Simulation summary

Al₂SiO (#122); r2SCAN + SOC (remark: The undoped crystal's own electrons and holes change the coefficient by 10 μV/K or more up to 10²⁰ per cm³ at 300 K, up to 10²¹ at 600 K and up to 10²¹ at 900 K, and the second set's often at heavier doping and lower temperature too. Those values hang on the overlap, and on giving electrons and holes the same relaxation time. r2SCAN can close a real gap. HSE06 gives these bands no gap); undoped Seebeck coefficient (a, 300 K): 23 μV/K; undoped Seebeck coefficient (a, 600 K): 33 μV/K; undoped Seebeck coefficient (a, 900 K): 33 μV/K; undoped Seebeck coefficient (c, 300 K): 6 μV/K; undoped Seebeck coefficient (c, 600 K): 8 μV/K; undoped Seebeck coefficient (c, 900 K): 12 μV/K
TaLaON₂ (#69); HSE06 + SOC; undoped Seebeck coefficient (a, 900 K): -774 μV/K; undoped Seebeck coefficient (b, 900 K): -493 μV/K; undoped Seebeck coefficient (c, 900 K): -577 μV/K
ScY₃S₆ (#11); r2SCAN + SOC; undoped Seebeck coefficient (best conducting, 600 K): 693 μV/K; undoped Seebeck coefficient (best conducting, 900 K): -438 μV/K; undoped Seebeck coefficient (second, 600 K): -642 μV/K; undoped Seebeck coefficient (second, 900 K): 398 μV/K; undoped Seebeck coefficient (third, 900 K): 131 μV/K
Y2Se2S (Cmcm); r2SCAN + SOC (remark: The undoped crystal's own electrons and holes change the coefficient by 10 μV/K or more up to 10¹⁸ per cm³ at 900 K, and the second set's often at heavier doping and lower temperature too. Those values hang on the gap, and on giving electrons and holes the same relaxation time. r2SCAN usually makes a gap too narrow. HSE06 gives these bands a gap of 1.27 eV); undoped Seebeck coefficient (600 K): -36 μV/K; undoped Seebeck coefficient (900 K): -52 μV/K
Cd₄TeSe₃ (#160); r2SCAN + SOC (remark: The undoped crystal's own electrons and holes change the coefficient by 10 μV/K or more up to 10¹⁹ per cm³ at 600 K and up to 10¹⁹ at 900 K, and the second set's often at heavier doping and lower temperature too. Those values, of which some even have their sign reversed, hang on the gap, and on giving electrons and holes the same relaxation time. r2SCAN usually makes a gap too narrow. HSE06 gives these bands a gap of 0.63 eV); undoped Seebeck coefficient (300 K): -255 μV/K; undoped Seebeck coefficient (600 K): -159 μV/K; undoped Seebeck coefficient (900 K): -133 μV/K
Sc₄SeS₅ (#12); HSE06 + SOC; undoped Seebeck coefficient (best conducting, 600 K): -480 μV/K; undoped Seebeck coefficient (best conducting, 900 K): -379 μV/K; undoped Seebeck coefficient (second, 600 K): -564 μV/K; undoped Seebeck coefficient (second, 900 K): -392 μV/K; undoped Seebeck coefficient (third, 600 K): 932 μV/K; undoped Seebeck coefficient (third, 900 K): 721 μV/K
Si₂BP (#122); HSE06 + SOC; undoped Seebeck coefficient (600 K): -48 μV/K; undoped Seebeck coefficient (900 K): -13 μV/K
In₄CdAs₄S (#160); r2SCAN + SOC (remark: The undoped crystal's own electrons and holes change the coefficient by 10 μV/K or more up to 10¹⁸ per cm³ at 300 K, up to 10¹⁹ at 600 K and up to 10²⁰ at 900 K, and the second set's often at heavier doping and lower temperature too. Those values, of which some even have their sign reversed, hang on the gap, and on giving electrons and holes the same relaxation time. r2SCAN usually makes a gap too narrow. HSE06 gives these bands a gap of 0.39 eV); undoped Seebeck coefficient (a, 300 K): -119 μV/K; undoped Seebeck coefficient (a, 600 K): -96 μV/K; undoped Seebeck coefficient (a, 900 K): -87 μV/K; undoped Seebeck coefficient (c, 600 K): -179 μV/K; undoped Seebeck coefficient (c, 900 K): -169 μV/K
GaBa₂GeN (#11); r2SCAN + SOC (remark: The undoped crystal's own electrons and holes change the coefficient by 10 μV/K or more up to 10¹⁹ per cm³ at 300 K, up to 10²⁰ at 600 K and up to 10²⁰ at 900 K, and the second set's often at heavier doping and lower temperature too. Those values hang on the gap, and on giving electrons and holes the same relaxation time. r2SCAN usually makes a gap too narrow. HSE06 gives these bands a gap of 0.37 eV); undoped Seebeck coefficient (best conducting, 300 K): 235 μV/K; undoped Seebeck coefficient (best conducting, 600 K): 163 μV/K; undoped Seebeck coefficient (best conducting, 900 K): 131 μV/K; undoped Seebeck coefficient (second, 300 K): -194 μV/K; undoped Seebeck coefficient (second, 600 K): -164 μV/K; undoped Seebeck coefficient (second, 900 K): -160 μV/K
Sb₂Te₃ (#12); r2SCAN + SOC (remark: The undoped crystal's own electrons and holes change the coefficient by 10 μV/K or more up to 10¹⁹ per cm³ at 600 K and up to 10²⁰ at 900 K, and the second set's often at heavier doping and lower temperature too. Those values, of which some even have their sign reversed, hang on the gap, and on giving electrons and holes the same relaxation time. r2SCAN usually makes a gap too narrow. HSE06 gives these bands a gap of 0.38 eV); undoped Seebeck coefficient (300 K): -3 μV/K; undoped Seebeck coefficient (600 K): -39 μV/K; undoped Seebeck coefficient (900 K): -44 μV/K
orthorhombic SiP (Cmc21); HSE06 + SOC; undoped Seebeck coefficient (900 K): -631 μV/K
In₄Ba₅Te₄S₇ (#44); r2SCAN + SOC; undoped Seebeck coefficient (900 K): -556 μV/K
MgCaSrAsP (#36); HSE06 + SOC; undoped Seebeck coefficient (a, 900 K): -778 μV/K; undoped Seebeck coefficient (b, 900 K): -485 μV/K; undoped Seebeck coefficient (c, 900 K): 358 μV/K
Cd2SeS (P3m1); HSE06 + SOC; undoped Seebeck coefficient (900 K): -677 μV/K
Sc₃AsTe₃ (#11); r2SCAN + SOC (remark: The undoped crystal's own electrons and holes change the coefficient by 10 μV/K or more up to 10²⁰ per cm³ at 300 K, up to 10²¹ at 600 K and up to 10²¹ at 900 K, and the second set's often at heavier doping and lower temperature too. Those values, of which some even have their sign reversed, hang on the overlap, and on giving electrons and holes the same relaxation time. r2SCAN can close a real gap); undoped Seebeck coefficient (300 K): -7 μV/K; undoped Seebeck coefficient (600 K): -16 μV/K; undoped Seebeck coefficient (900 K): -22 μV/K
Sr₄SbAsO (#107); r2SCAN + SOC; undoped Seebeck coefficient (900 K): -304 μV/K
CaPdTe (P63/mmc); r2SCAN + SOC (remark: The undoped crystal's own electrons and holes change the coefficient by 10 μV/K or more up to 10¹⁸ per cm³ at 300 K, up to 10¹⁹ at 600 K and up to 10²⁰ at 900 K, and the second set's often at heavier doping and lower temperature too. Those values hang on the gap, and on giving electrons and holes the same relaxation time. r2SCAN usually makes a gap too narrow. HSE06 gives these bands a gap of 0.14 eV); undoped Seebeck coefficient (300 K): -34 μV/K; undoped Seebeck coefficient (600 K): 29 μV/K; undoped Seebeck coefficient (900 K): 51 μV/K
Cu3AuS2 (P1); r2SCAN + SOC (remark: The undoped crystal's own electrons and holes change the coefficient by 10 μV/K or more up to 10¹⁸ per cm³ at 600 K and up to 10¹⁹ at 900 K, and the second set's often at heavier doping and lower temperature too. Those values, of which some even have their sign reversed, hang on the gap, and on giving electrons and holes the same relaxation time. r2SCAN usually makes a gap too narrow. HSE06 gives these bands a gap of 1.12 eV); undoped Seebeck coefficient (best conducting, 300 K): 152 μV/K; undoped Seebeck coefficient (best conducting, 600 K): 37 μV/K; undoped Seebeck coefficient (best conducting, 900 K): -55 μV/K; undoped Seebeck coefficient (second, 300 K): -638 μV/K; undoped Seebeck coefficient (second, 600 K): -391 μV/K; undoped Seebeck coefficient (second, 900 K): -278 μV/K
MgCaSi (#62); HSE06 + SOC; undoped Seebeck coefficient (b, 900 K): -148 μV/K
HgAg₂SiTe₄ (#121); HSE06 + SOC; undoped Seebeck coefficient (300 K): -579 μV/K; undoped Seebeck coefficient (600 K): -303 μV/K; undoped Seebeck coefficient (900 K): -220 μV/K
CuYCaS₃ (#63); r2SCAN + SOC; undoped Seebeck coefficient (a, 900 K): -471 μV/K; undoped Seebeck coefficient (b, 900 K): -412 μV/K
GeNb₃S₆ (#193); r2SCAN + SOC (remark: The undoped crystal's own electrons and holes change the coefficient by 10 μV/K or more up to 10²¹ per cm³ at 300 K, up to 10²¹ at 600 K and up to 10²¹ at 900 K, and the second set's often at heavier doping and lower temperature too. Those values hang on the overlap, and on giving electrons and holes the same relaxation time. r2SCAN can close a real gap. HSE06 gives these bands no gap); undoped Seebeck coefficient (300 K): 13 μV/K; undoped Seebeck coefficient (600 K): 26 μV/K; undoped Seebeck coefficient (900 K): 38 μV/K
RuSbP (#31); r2SCAN + SOC (remark: The undoped crystal's own electrons and holes change the coefficient by 10 μV/K or more up to 10¹⁸ per cm³ at 300 K, up to 10²⁰ at 600 K and up to 10²⁰ at 900 K, and the second set's often at heavier doping and lower temperature too. Those values hang on the gap, and on giving electrons and holes the same relaxation time. r2SCAN usually makes a gap too narrow. HSE06 gives these bands a gap of 0.61 eV); undoped Seebeck coefficient (c, 300 K): 326 μV/K; undoped Seebeck coefficient (c, 600 K): 196 μV/K; undoped Seebeck coefficient (c, 900 K): 153 μV/K
P₂TeSe₆ (#146); r2SCAN + SOC (remark: The undoped crystal's own electrons and holes change the coefficient by 10 μV/K or more up to 10¹⁸ per cm³ at 900 K, and the second set's often at heavier doping and lower temperature too. Those values hang on the gap, and on giving electrons and holes the same relaxation time. r2SCAN usually makes a gap too narrow. HSE06 gives these bands a gap of 1.58 eV); undoped Seebeck coefficient (600 K): 230 μV/K; undoped Seebeck coefficient (900 K): 252 μV/K